r2SCAN with spin–orbit coupling predicts that CB electrons in Hg1 Mg1 P4 Sn2 (I-4, tetragonal) has a 900 K Seebeck coefficient when doped to 1e+18 carriers per cubic centimeter of -374 μV/K, a 900 K Seebeck coefficient when doped to 1e+19 carriers per cubic centimeter of -203 μV/K and a 900 K Seebeck coefficient when doped to 1e+20 carriers per cubic centimeter of -132 μV/K.
r2SCAN+rVV10 with HSE06 band edges predicts that a magnesium (0001) (P63/mmc)/Li2AgSb (110) (F-43m) stack (remark: this method failed a lab check: a barrier's change between two metals on one substrate) has an Ec − EF at the interface of 0.710 eV and an EF − Ev at the interface of -0.0452 eV.
r2SCAN with spin–orbit coupling predicts that PbFCl-type calcium fluoride bromide has an energy separation of the spin-split valence bands of 0.00 meV, a spin-splitting parameter α of the valence band of 0.00 eV Å, a SOC-induced conduction-band spin splitting of 0.00 meV and a conduction-band spin-splitting coefficient α of 0.00 eV Å.
HSE06 hybrid DFT predicts that Ni3 Pb4 Pt2 (P3m1, trigonal) (P = 3 GPa) has a density of states within about 0.2 eV of the Fermi energy of 0.361 states/eV per atom.
r2SCAN with spin–orbit coupling predicts that electrons in Mg4P6N12Te (I-43m) has a maximum power factor per unit relaxation time (PF/τ) at room temperature of 7.4 ×10¹⁰ W/(m K² s), a maximum power factor per unit relaxation time (PF/τ) at 600 K of 25 ×10¹⁰ W/(m K² s) and a maximum power factor per unit relaxation time (PF/τ) at 900 K of 46 ×10¹⁰ W/(m K² s).
r2SCAN meta-GGA predicts that Bi1 Sb1 Sc2 Zr2 (I4mm, tetragonal) has a volume-normalized absorption cross section of a small nanosphere in water (400–700 nm) of 15 μm²/μm³ and a volume-normalized absorption cross section of a small nanosphere in water (700–1350 nm) of 7.1 μm²/μm³.
DFT (PBEsol) gives Au3 Nb1 (P4/mmm, tetragonal) a C13 of 166.4 GPa, a C33 of 233.1 GPa, a C44 of 68.81 GPa, a direction-averaged ωp of 6.421 eV, an unscreened plasma energy in the basal plane of 7.117 eV and a c-axis Drude plasma frequency of 4.729 eV.
PBEsol+DMFT gives LaCo (Cmcm) a largest lasting magnetic moment of any d shell in the paramagnetic regime of 0.515 μB, a largest instantaneous d-shell magnetic moment of 1.509 μB and a quasi-particle mass in units of the bare band mass of 1.930.
r2SCAN meta-GGA predicts that Au1 Ga1 Zr1(0001) surface (P-6m2, hexagonal) (outermost layer Au, subsurface Ga and, on the other side, outermost layer Zr, subsurface Au) has a mean E_surf of 1.67 J m⁻² and a mean tensile surface stress averaged over in-plane directions of -1.3 N/m.
r2SCAN+rVV10 gives rubidium hexaiodopalladate(IV) (Fm-3m, cubic) a lightness in the CIE L*a*b* color space of 39, a CIELAB a* (+ red, − green) of 34, a b* value of -12 and a CIELAB chroma C* of 36.
r2SCAN with HSE06 band edges predicts that Sm on Sr's site in Sr3Ga2O6 (I4/mmm) (site 2a at 0 0 0, in the growth that favours it most) has a midgap formation energy of -1.26 eV.
HSE06 with spin–orbit coupling predicts that holes in SrHfO3 (P4/mbm) has a maximum power factor per unit relaxation time (PF/τ) at room temperature of 18 ×10¹⁰ W/(m K² s), a maximum power factor per unit relaxation time (PF/τ) at 600 K of 48 ×10¹⁰ W/(m K² s) and a maximum power factor per unit relaxation time (PF/τ) at 900 K of 69 ×10¹⁰ W/(m K² s).
r2SCAN meta-GGA predicts that Ag1 P1 S3 (Immm, orthorhombic) (remark: doubtful) has a hole effective mass mh* harmonically averaged over directions of 1.196 m_e.
r2SCAN meta-GGA predicts that Rh4GaAs (Pmc21) has a reflectivity at 450 nm of 55 %, a reflectivity at 550 nm of 59 %, a reflectivity at 633 nm of 60 % and a reflectivity at 650 nm of 60 %.
r2SCAN+rVV10 gives Al1 In2 Sb3(001) surface (I-4m2, tetragonal) (outermost layer a half layer of In, subsurface Sb and In, from the bulk band edges) a surface electron affinity (EA) of 3.80 eV.
r2SCAN with HSE06 band edges gives tristrontium tungstate (P21/c, monoclinic) (remark: only lower bounds) an n-type Fermi-level limit below the conduction band edge of 0.26 eV.
HSE06 hybrid DFT predicts that Al vacancy in GaAl3O6 (P-1) (site 2i at 0.32 0.08 0.68) (remark: further charges may be stable) has a free-to-bound emission linewidth at room temperature (electron capture in charge state -2) of 0.78 eV.
r2SCAN+U shifted to the HSE06 gap gives Cl4 I1 Na1 U1 (C2/m, monoclinic) a refractive index extrapolated to infinite wavelength of 1.69, an electronic contribution to the dielectric constant of 2.86, a refractive index at 589 nm of 1.73, a Δn(λ → ∞) of 0.059, a 589 nm birefringence of 0.074 and a νd of 22.
r2SCAN meta-GGA predicts that La2IrZn5 (Cmcm) has a Drude plasma frequency of 3.09 eV, a root-mean-square Fermi velocity of 3.45 ×10⁵ m/s, a ρ0λ product of 19.7 ×10⁻¹⁶ Ω m², a lowest plasma frequency ωp of 2.38 eV, a maximum plasma frequency of 3.58 eV and a resistivity–mean free path product along the best axis of 15.8 ×10⁻¹⁶ Ω m².
PET-OMat-S (machine-learned potential) predicts that RuAl7 (P4/mmm) has a frequency of the lowest Γ-point optical mode (negative values denote imaginary frequencies) of 84.46 cm-1.
r2SCAN+rVV10 predicts that H4 Na2 Pd1 (P4/mmm, tetragonal) has a V/N of 12.5 Å³ per atom.
r2SCAN meta-GGA predicts that Hf4Ni15Sn (P4/mmm) has a reflectivity at 450 nm of 55 %, a reflectivity at 550 nm of 63 %, a reflectivity at 633 nm of 60 % and a reflectivity at 650 nm of 62 %.
r2SCAN meta-GGA gives Mg4Ag3Sn (R-3m) a volume-normalized absorption cross section of a small nanosphere in water (400–700 nm) of 9.7 μm²/μm³ and a volume-normalized absorption cross section of a small nanosphere in water (700–1350 nm) of 3.2 μm²/μm³.
r2SCAN meta-GGA gives As2 Mn1 O2 Sr2 Zn2 (I4/mmm, tetragonal) an electron occupation of the 4p subshell per arsenic atom of 4.7, an occupied As 4p band centre relative to EF of -4.18 eV, an electron occupation of the 2p subshell per oxygen atom of 5.3 and an occupied O 2p band centre relative to EF of -5.12 eV.
r2SCAN meta-GGA predicts that Al3 Hf3 Zn1 (C2/m, monoclinic) has a density of states at the Fermi level of 0.46 per eV per atom.
r2SCAN+rVV10 with HSE06 band edges gives molybdenum ditelluride (0001) (P63/mmc) grown on red lead (110) (Pbam) an Ev(film) - Ev(substrate) of 0.617 eV and an Ec(film) - Ec(substrate) of 0.0833 eV.
HSE06 hybrid DFT predicts that Ac6 O12 Pu1 (R-3, rhombohedral) has a computed band gap of 2.68 eV.
r2SCAN+rVV10 predicts that Na1 Pa3 Rb4 Se8 (R-3m, rhombohedral) has an average net Bader charge per Rb atom of 0.79 e, an average net Bader charge per Na atom of 0.86 e, an average net Bader charge per Pa atom of 2.04 e and an average net Bader charge per Se atom of -1.27 e.
r2SCAN meta-GGA gives Al1 In2 La9 (P4/mmm, tetragonal) a μ0M of 0.058 T and a spin polarization P at the Fermi energy of 14 %.
r2SCAN meta-GGA predicts that Rb3PtH5 (P4/mbm) has a ν of the strongest IR band of 1678 cm-1, an IR intensity of the most intense mode of 2453 km/mol, a total infrared intensity of 8151 km/mol and a highest polar LO phonon frequency of 1746 cm-1.
r2SCAN meta-GGA predicts that O13 Ru3 Sr3 (P-1, triclinic) has a V/N of 14.0 Å³ per atom.
r2SCAN meta-GGA gives Au1 In2 Sb1 Sn2 (R-3m, rhombohedral) a cell parameter a of 5.426 angstrom, a unit-cell edge length c of 18.16 angstrom, a calculated density of 8.456 g/cm^3, an avg. NN distance rNN of 2.889 angstrom and a minimum atomic pair distance r_min of 2.711 angstrom.